First-principles data

We ran HSE on ScAsSe₂S in No. 11 and found that its limited density-of-states mass md for electrons with the HSE06 hybrid functional is 0.42 m_e.